Within MACE-MPA-0 (machine-learned potential), cubic BaZrO3 (Pm-3m) is found to have a unit cell volume (5 atoms) of 77.11 Å³.
Within DFT (PBEsol), CsRb3N6I2 (P4) is found to have a unit cell volume of 319.4 Å³, a number of formula units Z of 1 and a volume per atom of 26.62 Å³.
Within PET-OMat-S (machine-learned potential), Mo8FeW (P-1) (remark: not the ground state) is found to have a volume of the conventional unit cell of 154.6 Å³ and a number of atoms in the cell of 10.
Cd8Zn2S2Te5Se3 (C2) was studied in Stillinger-Weber (force field), where its conventional cell volume equals 1159 Å³, its number of formula units Z equals 2 and its volume per atom equals 28.98 Å³.
MnFe2Ga3 (Cmmm) was studied in r2SCAN meta-GGA, where its unit cell volume (Z = 2) equals 184.2 Å³.
Within PET-MAD-S 1.6 (machine-learned potential), ordered Zr0.5Ti0.5O2 (P2_12_12) is found to have a unit cell volume of 136.5 Å³ and a number of atoms in the cell of 12.
Dy2RhHg (Fm-3m) was studied in r2SCAN meta-GGA, where its conventional cell volume equals 356.6 Å³ and its number of atoms in the cell equals 16.
PbSe (Pm-3m) was studied in rev-vdW-DF2, where its unit-cell volume equals 53.01 Å³ and its number of atoms in the cell equals 2.
Within r2SCAN0, lanthanum orthovanadate (I4_1/a) is found to have a unit cell volume of 318.4 Å³ and a number of formula units Z of 4.
MnCoS (P-43m) was studied in SevenNet-l3i5 (machine-learned potential), where its cell volume V equals 156.4 Å³ and its number of formula units Z equals 4.
Within DFT-LDA, YSc2N3 (P-3m1) is found to have a volume of the conventional unit cell of 70.89 Å³ and a number of atoms in the cell of 6.
InGaS3 (P6_1) was studied in r2SCAN+rVV10, where its conventional cell volume equals 700.2 Å³ and its number of atoms in the cell equals 30.